r²SCAN predicts that MnNiRh4Ga2 (space group P4/mmm) has an absorption of a small sphere in water (400 to 700 nm) of 13 μm²/μm³ and an absorption of a small sphere in water (700 to 1350 nm) of 3.8 μm²/μm³. r²SCAN gives BaMg3Au2 (space group P6/mmm) an absorption of a small sphere in water (400 to 700 nm) of 25 μm²/μm³ and an absorption of a small sphere in water (700 to 1350 nm) of 3.2 μm²/μm³. r²SCAN predicts that YCu2AgP2 (space group P-3m1) has an absorption of a small sphere in water (400 to 700 nm) of 12 μm²/μm³ and an absorption of a small sphere in water (700 to 1350 nm) of 3.3 μm²/μm³. r²SCAN gives Y3CuGa3Ge2 (space group P-62m) an absorption of a small sphere in water (400 to 700 nm) of 11 μm²/μm³ and an absorption of a small sphere in water (700 to 1350 nm) of 4.0 μm²/μm³. r²SCAN predicts that Ba2Rh4InSn (space group P-3m1) has an absorption of a small sphere in water (400 to 700 nm) of 18 μm²/μm³ and an absorption of a small sphere in water (700 to 1350 nm) of 5.3 μm²/μm³. r²SCAN predicts that Ta4C3N (space group Pm-3m) has an absorption of a small sphere in water (400 to 700 nm) of 33 μm²/μm³ and an absorption of a small sphere in water (700 to 1350 nm) of 2.1 μm²/μm³. r²SCAN gives SrLa5Al3 (space group P63/mcm) an absorption of a small sphere in water (400 to 700 nm) of 19 μm²/μm³ and an absorption of a small sphere in water (700 to 1350 nm) of 4.5 μm²/μm³. r²SCAN predicts that Ca3Mg3Zn2 (space group P-62m) has an absorption of a small sphere in water (400 to 700 nm) of 31 μm²/μm³ and an absorption of a small sphere in water (700 to 1350 nm) of 3.8 μm²/μm³. r²SCAN predicts that In5Sn2Bi (space group Pbam) has an absorption of a small sphere in water (400 to 700 nm) of 8.0 μm²/μm³ and an absorption of a small sphere in water (700 to 1350 nm) of 2.2 μm²/μm³. r²SCAN gives YTiIr (space group P4/nmm) an absorption of a small sphere in water (400 to 700 nm) of 14 μm²/μm³ and an absorption of a small sphere in water (700 to 1350 nm) of 6.6 μm²/μm³. r²SCAN gives TiPdZn6 (space group P4/mmm) an absorption of a small sphere in water (400 to 700 nm) of 14 μm²/μm³ and an absorption of a small sphere in water (700 to 1350 nm) of 5.0 μm²/μm³. r2SCAN+rVV10 gives Sr3Bi2O (space group Cmcm) an absorption of a small sphere in water (400 to 700 nm) of 22 μm²/μm³ and an absorption of a small sphere in water (700 to 1350 nm) of 12 μm²/μm³. r²SCAN predicts that CuCoPdS4 (space group Imma) has an absorption of a small sphere in water (400 to 700 nm) of 14 μm²/μm³ and an absorption of a small sphere in water (700 to 1350 nm) of 3.0 μm²/μm³. r²SCAN gives Ni8Al (space group I4/mmm) an absorption of a small sphere in water (400 to 700 nm) of 16 μm²/μm³ and an absorption of a small sphere in water (700 to 1350 nm) of 3.9 μm²/μm³. r²SCAN predicts that Ti3TaCo2 (space group P4/mmm) has an absorption of a small sphere in water (400 to 700 nm) of 11 μm²/μm³ and an absorption of a small sphere in water (700 to 1350 nm) of 4.8 μm²/μm³. r²SCAN gives Ba2Zn4In3Ge (space group P-4m2) an absorption of a small sphere in water (400 to 700 nm) of 17 μm²/μm³ and an absorption of a small sphere in water (700 to 1350 nm) of 6.5 μm²/μm³.